Simulation summary

When the strontium lanthanum aluminum oxide SrLa3Al4O12 (P4/mmm) is calculated with r2SCAN meta-GGA (remark: the magnetic order is undecided), the net magnetization is 0.0 Bohr magnetons per atom.

We ran r2SCAN+rVV10 on Na4ScPa3Se8 (R-3m) and found that its net magnetization is 0.0 Bohr magnetons per atom.

We ran r2SCAN meta-GGA on FeCo4Ni intermetallic (P-6) and found that its net magnetization is 1.7 Bohr magnetons per atom.

We ran r2SCAN meta-GGA on Ni3Rh3Pt2 intermetallic (Pmmm) and found that its net magnetization is 0.7 Bohr magnetons per atom.

We ran r2SCAN meta-GGA on Ca2La3Sn4 intermetallic (P21/c) and found that its net magnetization is 0.1 Bohr magnetons per atom.